Calculated properties

formula, space group, method, result
Sn4Se3S2, C2/m, r2SCAN+rVV10, resistivity–mean free path product along the worst axis 48.5 ×10⁻¹⁶ Ω m²
Ta6Mo5Zn, Immm, DFT (r2SCAN), resistivity–mean free path product along the worst axis 15.3 ×10⁻¹⁶ Ω m²
Rh2CuZn6, C2/m, DFT (r2SCAN), resistivity–mean free path product along the worst axis 14.2 ×10⁻¹⁶ Ω m²
BiSn4Te3, I4/mmm, r2SCAN+rVV10, resistivity–mean free path product along the worst axis 34.2 ×10⁻¹⁶ Ω m²
SrCu2Ag, R3m, DFT (r2SCAN), resistivity–mean free path product along the worst axis 37.8 ×10⁻¹⁶ Ω m²
Hf4Nb2Sn3C3, C2/c, DFT (r2SCAN), resistivity–mean free path product along the worst axis 33.9 ×10⁻¹⁶ Ω m²
Ti2RuS4, C2/m, DFT (r2SCAN), resistivity–mean free path product along the worst axis 29.6 ×10⁻¹⁶ Ω m²
SrCaAg4In2, R-3m, DFT (r2SCAN), resistivity–mean free path product along the worst axis 17.4 ×10⁻¹⁶ Ω m²
NbFePt3, C2/c, DFT (r2SCAN), resistivity–mean free path product along the worst axis 23.2 ×10⁻¹⁶ Ω m²; transport spin polarization -17 %
BaPtSi4, C2/m, DFT (r2SCAN), resistivity–mean free path product along the worst axis 76.6 ×10⁻¹⁶ Ω m²
HfZr6Bi2, P-62m, DFT (r2SCAN), resistivity–mean free path product along the worst axis 60.9 ×10⁻¹⁶ Ω m²
CaPd8Ga4, I4/mmm, DFT (r2SCAN), resistivity–mean free path product along the worst axis 16.9 ×10⁻¹⁶ Ω m²
Y2RuGa3, P63/mmc, DFT (r2SCAN), resistivity–mean free path product along the worst axis 34.8 ×10⁻¹⁶ Ω m²
Y5Au2, C2/c, DFT (r2SCAN), resistivity–mean free path product along the worst axis 72.6 ×10⁻¹⁶ Ω m²
Sr3Pt2Sn2, Pbcm, DFT (r2SCAN), resistivity–mean free path product along the worst axis 120 ×10⁻¹⁶ Ω m²
Na2Pd3Si, R-3m, DFT (r2SCAN), resistivity–mean free path product along the worst axis 19.4 ×10⁻¹⁶ Ω m²
La5Co, C2/m, DFT (r2SCAN), resistivity–mean free path product along the worst axis 44.5 ×10⁻¹⁶ Ω m²
CuSbSe3, Cmc21, r2SCAN+rVV10, resistivity–mean free path product along the worst axis 54.7 ×10⁻¹⁶ Ω m²
Mn3Pd4Sn, I4/mmm, DFT (r2SCAN), resistivity–mean free path product along the worst axis 27.5 ×10⁻¹⁶ Ω m²; transport spin polarization 27 %
AgSn4Se5, I4/m, r2SCAN+rVV10, resistivity–mean free path product along the worst axis 42.4 ×10⁻¹⁶ Ω m²
BaLaAg2, Pmn21, DFT (r2SCAN), resistivity–mean free path product along the worst axis 29.6 ×10⁻¹⁶ Ω m²
manganese monoantimonide, Pmma, DFT (r2SCAN), resistivity–mean free path product along the worst axis 66.7 ×10⁻¹⁶ Ω m²
Y4AlSe2, Cmcm, r2SCAN+rVV10, resistivity–mean free path product along the worst axis 48.2 ×10⁻¹⁶ Ω m²
Ni3RhGa4, R3, DFT (r2SCAN), resistivity–mean free path product along the worst axis 12.4 ×10⁻¹⁶ Ω m²
Ti2PtAuAl2, P-6m2, DFT (r2SCAN), resistivity–mean free path product along the worst axis 20.5 ×10⁻¹⁶ Ω m²; transport spin polarization -34 %
Cu2CoSn3S8, R-3m, DFT (r2SCAN), resistivity–mean free path product along the worst axis 133 ×10⁻¹⁶ Ω m²; transport spin polarization 100 %
Mn5Si3-type Zr5Si3, P63/mcm, DFT (r2SCAN), resistivity–mean free path product along the worst axis 32.5 ×10⁻¹⁶ Ω m²
PtIn5, I4/mcm, DFT (r2SCAN), resistivity–mean free path product along the worst axis 41.0 ×10⁻¹⁶ Ω m²
La4YS5, I4/m, DFT (r2SCAN), resistivity–mean free path product along the worst axis 14.0 ×10⁻¹⁶ Ω m²
Y3Mg3CuAgAu, P-6, DFT (r2SCAN), resistivity–mean free path product along the worst axis 23.5 ×10⁻¹⁶ Ω m²
Sc6Mn2Sb, Immm, DFT (r2SCAN), resistivity–mean free path product along the worst axis 95.9 ×10⁻¹⁶ Ω m²
Ni15IrZn4, P4/mmm, DFT (r2SCAN), resistivity–mean free path product along the worst axis 22.0 ×10⁻¹⁶ Ω m²; transport spin polarization 30 %